{"formula": "Sc2CoP", "sg": "#38", "xc": "DFT-r2SCAN", "occupation n_3d per Sc atom": 1.9, "DOS-weighted average of E − EF over occupied Sc 3d states [eV]": -2.13, "occupation n_3d per Co atom": 7.9, "DOS-weighted average of E − EF over occupied Co 3d states [eV]": -2.03, "occupation n_3p per P atom": 4.1, "DOS-weighted average of E − EF over occupied P 3p states [eV]": -3.97}